Simulation summary

According to PBE0, Al<sub>2</sub>PI<sub>2</sub>Br [I-42d] has a total spin moment per formula unit of 0.00 μB.
According to r2SCAN meta-GGA, Y<sub>14</sub>Ag<sub>2</sub>IrO<sub>14</sub>I<sub>19</sub> [P-1] has a net magnetic moment of 0.00 μB/formula unit.